DFT results

When an AuSn(10-11)/hexagonal CdS(10-10) junction is calculated with r2SCAN+rVV10, the d_min (film–substrate) is 2.42 Å and the potential step due to the interface dipole is -0.62 eV.